{"formula": "Cu2ZnSiTe2Se2", "sg": "#42", "case": "p-type carriers", "xc": "r2SCAN + SOC", "remark": "The undoped crystal's own electrons and holes change the coefficient by 10 μV/K or more up to 10¹⁹ per cm³ at 600 K and up to 10¹⁹ at 900 K, and the second set's often at heavier doping and lower temperature too. Those values, of which some even have their sign reversed, hang on the gap, and on giving electrons and holes the same relaxation time. r2SCAN usually makes a gap too narrow. HSE06 gives these bands a gap of 0.85 eV", "Seebeck coefficient S at T = 900 K and doping concentration 1e+18 cm⁻³ [μV/K]": -55, "Seebeck coefficient S at T = 900 K and doping concentration 1e+19 cm⁻³ [μV/K]": 132, "Seebeck coefficient S at T = 900 K and doping concentration 1e+20 cm⁻³ [μV/K]": 278, "Seebeck coefficient S at T = 900 K and doping concentration 1e+21 cm⁻³ [μV/K]": 134}
{"formula": "TiSi2(001) (Fddd) deposited on rhombohedral InSe(0001)", "xc": "r2SCAN+rVV10 with HSE06 band edges", "remark": "this method failed a lab check: a barrier's change between two metals on one substrate", "n-type Schottky barrier [eV]": -0.16, "p-type Schottky barrier [eV]": 1.28}